First-principles data

Calculations on BiSbS4 (space group P1) (P1 order with 60% unlike pairs) with rev-vdW-DF2 yield a formation energy of -0.38 eV/atom.
With r²SCAN+rVV10, we obtain for Al2CaO7Sb2 (space group R32) a formation energy of -2.54 eV/atom.
With PBEsol, we obtain for F5InTi (space group Imm2) a formation energy of -2.90 eV/atom.
Calculations on L21 HfRu2Sn with PET-MAD (a learned potential that was trained on r²SCAN), at its own relaxed structure and not DFT's yield a formation energy of -0.69 eV/atom.
Calculations on Cu4InSn2Bi (space group Pmm2) with vdW-DF-cx yield a formation energy of 0.08 eV/atom.
Calculations on Cu5In (space group C2/m) with r2SCAN yield a formation energy of 0.02 eV/atom.
With r²SCANh, we obtain for AgBO4Zn2 (space group Pc) a formation energy of -1.61 eV/atom.
Calculations on La2Mg9Y (space group R-3m) with r2SCAN yield a formation energy of -0.07 eV/atom.
Calculations on ordered Mg1.5Cd0.5Hf2Ni3 (space group Pm) with PBEsol yield a formation energy of -0.21 eV/atom.
With r²SCAN+SOC, we obtain for MgLaSn (space group I4/mmm) a formation energy of -0.71 eV/atom.
With r²SCAN+U+rVV10, we obtain for NiSb2F12 (space group P-1) a formation energy of -2.44 eV/atom.
With PBEsol, we obtain for orthorhombic magnesium germanium nitride a formation energy of -0.67 eV/atom.